Computed values

1. GdPdBi (space group F-43m, #216): HSE spin contribution to the Gd magnetic moment 7.07 μ_B
2. Rb3LiMn2Br9 (space group P-3m1, #164): r2SCAN+U+rVV10 saturation magnetisation μ_0M_s 0.24 T, P(E_F) 100 %
3. ordered Mg0.5Cd0.5Te (space group I-42d, #122), T = 300 K: r2SCAN+rVV10 lattice contribution to the thermal conductivity parallel to a 4.5 W/m·K, phonon thermal conductivity along b 4.5 W/m·K, lattice thermal conductivity κ_l in the c direction 4.5 W/m·K
4. Nb2CP (space group P63/mmc, #194): r²SCAN superconducting energy gap 0.21 meV, spread in the pairing gap Δ 48 %, London penetration length 46 nm, SC coherence length (ξ) 440 nm, electronic heat capacity coefficient renormalised by electron-phonon coupling 4.6 mJ/(K² mol of formula units), density of states at the Fermi level for both spins 0.33 per eV per atom
5. CaFeGe2O6 (space group C2/c): r2SCAN+U energy separation to the next valence band of the same spin 0.03 eV
6. LaNiIn3 (space group I-4m2): r²SCAN lowest ω_opt(Γ) (< 0 if imaginary) -34.53 cm^-1
7. fingerite (Cu11V6O26): Meep, on r2SCAN+U with the gap of HSE06 WGP ER (λ = 193 nm) 39.1 dB, 193 nm transmittance as a wire-grid polarizer 25 %
8. triple perovskite barium cobalt tantalate: r2SCAN+U and HSE06 electronic contribution to the dielectric constant 4.33, ε_ion 24.0, index of refraction 2.08, birefringence 0.015, electronic zero-frequency reflectivity R(0) 0.123, electronic polarizability volume 25.9 Å³ per formula unit
9. TaPt14Cu (space group P4/mmm, #123): r²SCAN mean imaginary dielectric constant ε₂ due to interband transitions at wavelengths of 800 to 2500 nm 70
10. Rb2TcI2Cl4 (space group I4/mmm, #139): r2SCAN+rVV10 density-of-states mass of conduction electrons 14 m0, N_c at 300 K 1.3e+21 per cm³, energy distance to the next-lowest conduction band with the same spin orientation 0.00 eV, hole effective mass 1.5 m0, hole density-of-states effective mass 3.0 m0, effective density of states in the valence band at 300 K 1.3e+20 per cm³
11. K6Pb2O5 (space group P-1): r²SCAN E above hull 0.0 meV atom⁻¹, E_coh 3.31 eV per atom, density ρ 4.09 g cm⁻³, DFT+SOC formation energy -1.370 eV per atom
12. mullite-type Bi2Al4O9: HSE electronic contribution to the dielectric constant 3.77, lowest zone-center optical phonon frequency 62 cm^-1, highest zone-centre vibrational frequency including the LO shift 957 cm^-1